DFT results

## Au2In (space group I4/mmm)
PBEsol results
unit cell volume: 112.3 Å³
number of atoms in the cell: 6